{"formula": "C18H26CuN4O8S2", "sg": "P-1", "xc": "r²SCAN+rVV10", "hull distance [meV per atom]": 191, "cohesive energy [eV atom⁻¹]": 4.62, "mass density [g/cm^3]": 1.76}
{"formula": "LiPm2FeO6", "sg": "R-3", "xc": "r²SCAN+U", "remark": "4f levels left out", "hull distance [meV per atom]": 0.0, "mass density [g/cm^3]": 6.90, "non-4f contribution to the total magnetic moment [μB per formula unit]": 0.00}